DFT-r2SCAN run on trigonal Hf₄Sb₂AsP in #164 finished: conventional cell volume = 168.7 Å³, number of formula units Z = 1
DFT-r2SCAN run on cubic Ca₄Ru₇Sb₆ in #229 finished: unit cell volume (34 atoms) = 661.3 Å³, volume per atom = 19.45 Å³
DFT-r2SCAN run on BaPd2O4 in P21/m finished: cell volume = 202.4 Å³, number of formula units Z = 2
rev-vdW-DF2 run on rhombohedral GeSiO₃ in #148 finished: cell volume V (hexagonal axes, Z = 6) = 371.0 Å³